First-principles data

crystal & space group & method & unit cell volume (8 atoms) [Å³] \\
\hline
tetragonal HfAgAsO & P4/nmm & r²SCAN & 125.9 \\